Computed values

| crystal | symmetry | case | method | remark | result | experimental value |
|---|---|---|---|---|---|---|
| IrLa2B10 | Pbam | - | r2SCAN meta-GGA | - | product of resistivity and electron mean free path along the least favourable axis 33.6 ×10⁻¹⁶ Ω m² | - |
| ordered Mg0.5Hg0.25Zn0.25Se(110) slab | I-42m | terminated by Se over 2 Mg, from the bulk band edges | r2SCAN+rVV10 | - | CBM depth below vacuum 4.34 eV | - |
| ZrSnTe3 | Pnma | - | r2SCAN+rVV10 shifted to the HSE06 gap | - | refractive index na at 589 nm 4.02; index of refraction for b-polarized light (589 nm) 3.25; refractive index at 589 nm for light polarized along c 4.32 | - |
| Hg2Cd2Mg2TeS5 | C2 | +3% uniaxial deformation along [010], cell otherwise fixed | r2SCAN meta-GGA | - | lowest zone-center optical phonon frequency (negative if imaginary) 19.33 cm⁻¹ | - |
| IrAl2KO6 | P312 | - | r2SCAN+rVV10 | the magnetic order is undecided | magnetization M 0.20 μB/atom | - |
| Pt2PdB2 | Cc | - | r2SCAN meta-GGA | - | elastic stiffness C11 281 GPa; elastic stiffness C12 191 GPa; elastic stiffness C13 172 GPa; elastic stiffness C22 336 GPa; elastic stiffness C23 210 GPa; elastic stiffness C33 372 GPa | - |
| Mg2C3 | C2/m | - | PET-MAD-S 1.6 (machine-learned potential) | - | lowest zone-center optical phonon frequency (negative if imaginary) 220.2 cm⁻¹ | - |
| Hf3Te2 | I4/mmm | two-dimensional crystal, layer count 3 | vdW-DF3-opt2 | - | cleavage energy 0.51 J/m2 | - |
| Ga10NiLa3 | Pmmm | - | linear response in r2SCAN | - | EPC constant λ (r2SCAN, SOC-corrected where applicable) 0.45 | - |
| Zn3Ag2Sr | P6/mmm | - | r2SCAN meta-GGA | - | product of resistivity and electron mean free path along the least favourable axis 12.0 ×10⁻¹⁶ Ω m² | - |
| Ba4TiAs4 | P-43n | gap: HSE06, wavelength: 589, thickness: 500 | r2SCAN with independent particles and HSE06's gap, at long wavelengths | - | n(0) (IPA) 2.90; static birefringence Δn (IPA) 0.000 | - |
| D022 Al3Nb | - | - | r2SCAN meta-GGA | - | ρ_calc 4.593 g/cm³; nearest-neighbor distance averaged over all atoms 2.708 Å; lattice parameter a 3.830 Å; unit-cell edge length c 8.568 Å; d_min(Al–any atom) 2.708 Å | a = 3.848, c = 8.615 Å (tetragonal); Al3Nb (DO22, I4/mmm): density 4.5 g/cm³ (approximate) |
| Cu4RuY5 | P4/mmm | - | r2SCAN meta-GGA | - | reflection dip wavelength λ_dip 400 nm; dip reflectance 31 % | - |
| AgNi2Te3 | P-3m1 | neutral Ni self-interstitial (Ni(i)), 36 atoms per supercell, pure elements as reference | DFT (PBEsol) | - | E_f -0.14 eV | - |
| Ti3CuAl3Ge2 | P-62m | - | r2SCAN meta-GGA | - | nearest-neighbour bond length d(Cu–Al) 2.44 Å; nearest-neighbour bond length d(Al–Ge) 2.53 Å; nearest-neighbour bond length d(Ti–Cu) 2.59 Å | - |
| Ga3PtPd2Sc3 | P-62m | - | r2SCAN meta-GGA | - | DOS at EF 0.77 per eV per atom | - |
| In7GaO12 | C2/c | (110) surface, ending in InO2 over In2O2, from the bulk band edges | HSE06 hybrid DFT | - | CBM depth below vacuum 4.25 eV | - |
| Rh2Si | Pnma | - | r2SCAN+rVV10 | - | atomic volume 13.0 Å^3/atom | - |
| CaV2O6·4H2O | P-1 | - | r2SCAN meta-GGA | - | formation energy relative to the convex hull 4 meV atom⁻¹; cohesion energy 4.59 eV atom⁻¹; ρ_calc 2.47 g/cm³ | density 2.45 g/cm³ (rossite) |
| SnAg2Au3 | R32 | - | HSEsol+SOC | - | calculated E_gap 0.00 eV | - |
| CsRb(IO3)2 | Pm | - | r2SCAN shifted to the HSE06 gap | - | n(0) 1.86; ε_inf 3.46; index of refraction n for 589 nm light 1.91; long-wavelength Δn 0.114; birefringence at 589 nm 0.130; Abbe number 25 | - |
| 4H-SiC | - | C self-interstitial adjacent to a vanadium-for-Si substitution | HSE06 hybrid DFT | shallow levels aren't counted | highest stable charge state 3 e; most negative thermodynamically stable charge state -1 e | - |
| In4HgP4S | R3m | - | TASK | - | electron effective mass m* 0.11 m₀ | - |
| CoCrMo | Imma | - | r2SCAN meta-GGA | - | Vzz at the Mo nucleus 0.61 ×10²¹ V/m²; asymmetry parameter of the electric field gradient at Mo 0.05; unsigned quadrupole coupling constant (QCC) of Mo 0.322 MHz; highest ν_NQR(Mo) 0.097 MHz; Vzz at the Cr nucleus -1.87 ×10²¹ V/m²; asymmetry parameter of the electric field gradient at Cr 0.42 | - |